Simulation summary

| Compound | Symmetry | Functional | Cell volume V [Å³] | Number of atoms in the cell |
|---|---|---|---|---|
| tetragonal TiNi2Ga | P4/mmm, tetragonal | BEEF-vdW | 52.91 | 4 |